{"compound": "TlGeVBr6", "space_group": "P312", "method": "HSE06", "highest V on-site moment magnitude within atom-centered spheres [μB]": 1.86}
{"compound": "SrCa6Mg2", "space_group": "P4/mmm", "system": "Y substituting for Ca (site 2 of 3), 1 in 24", "method": "GGA-PBEsol", "density of electronic states g(E) within roughly 0.4 eV on either side of the Fermi level [states/eV per atom]": 1.170}
{"compound": "NaLiIn2I4", "space_group": "P2/m", "method": "r2SCAN+rVV10", "ΔE_hull [meV/atom]": 54, "cohesive energy per atom [eV/atom]": 2.65, "density ρ [g/cm³]": 4.52, "DFT+SOC formation energy [eV/atom]": -0.901}
{"compound": "Ca3MgSe4", "space_group": "Pm-3m, no. 221", "method": "HSE06", "calculated energy band gap [eV]": 1.98}